First-principles data

Crystal; Space group; Functional; Result
Pt2AgAu; R-3m; r2SCAN; "unscreened Drude plasma frequency ħω_p 6.95 eV; minimum unscreened plasma energy over polarizations 5.55 eV; energy of the lowest-lying plasmon 23.98 eV; localised surface plasmon Q factor (−ε_1/ε_2) for 633 nm light 0.56; solar absorptance of an opaque sample 30 %; VLT (10 nm film) 26 %"
Sr6RhIr; Amm2; r2SCAN+rVV10; "unscreened Drude plasma frequency ħω_p 2.55 eV; minimum unscreened plasma energy over polarizations 2.02 eV; energy of the lowest-lying plasmon 6.10 eV; localised surface plasmon Q factor (−ε_1/ε_2) for 633 nm light 0.22; solar absorptance of an opaque sample 48 %; VLT (10 nm film) 39 %"
Y5P4Te; Immm; r2SCAN; "unscreened Drude plasma frequency ħω_p 3.20 eV; minimum unscreened plasma energy over polarizations 2.53 eV; energy of the lowest-lying plasmon 1.10 eV; energy width of the transparent range above the plasmon 0.53 eV; solar absorptance of an opaque sample 65 %; VLT (10 nm film) 45 %"
YAu2Ge2; I4/mmm; r2SCAN; "unscreened Drude plasma frequency ħω_p 5.05 eV; minimum unscreened plasma energy over polarizations 4.93 eV; energy of the lowest-lying plasmon 14.81 eV; solar absorptance of an opaque sample 43 %; VLT (10 nm film) 24 %; hyperbolic window width 0.00 eV"
TiVTc2; Fm-3m; r2SCAN; "unscreened Drude plasma frequency ħω_p 6.76 eV; energy of the lowest-lying plasmon 11.07 eV; solar absorptance of an opaque sample 37 %; VLT (10 nm film) 16 %; avg. Im ε_inter for λ from 800 to 2500 nm 31"
CaY2Al9; R-3m; r2SCAN; "unscreened Drude plasma frequency ħω_p 3.52 eV; minimum unscreened plasma energy over polarizations 3.35 eV; energy of the lowest-lying plasmon 14.26 eV; localised surface plasmon Q factor (−ε_1/ε_2) for 633 nm light 0.47; solar absorptance of an opaque sample 32 %; VLT (10 nm film) 17 %"
LaNiCuGa; R3m; r2SCAN; "unscreened Drude plasma frequency ħω_p 4.53 eV; minimum unscreened plasma energy over polarizations 2.95 eV; energy of the lowest-lying plasmon 12.54 eV; localised surface plasmon Q factor (−ε_1/ε_2) for 633 nm light 0.36; solar absorptance of an opaque sample 39 %; VLT (10 nm film) 33 %"
Y3Sc2Cu3; Immm; r2SCAN; "unscreened Drude plasma frequency ħω_p 3.41 eV; minimum unscreened plasma energy over polarizations 2.64 eV; energy of the lowest-lying plasmon 12.19 eV; localised surface plasmon Q factor (−ε_1/ε_2) for 633 nm light 0.35; solar absorptance of an opaque sample 41 %; VLT (10 nm film) 39 %"
L12 VIr3; -; r2SCAN; "unscreened Drude plasma frequency ħω_p 5.59 eV; localised surface plasmon Q factor (−ε_1/ε_2) for 633 nm light 0.02; solar absorptance of an opaque sample 31 %; VLT (10 nm film) 8 %; avg. Im ε_inter for λ from 800 to 2500 nm 63"
Ca2IrIn3; P63/mmc; r2SCAN; "unscreened Drude plasma frequency ħω_p 3.54 eV; minimum unscreened plasma energy over polarizations 3.44 eV; energy of the lowest-lying plasmon 12.55 eV; solar absorptance of an opaque sample 46 %; VLT (10 nm film) 23 %; hyperbolic window width 0.00 eV"